- Ba2SrRuO6 (space group Fm-3m): HSE theoretical VBM–CBM gap 1.0 eV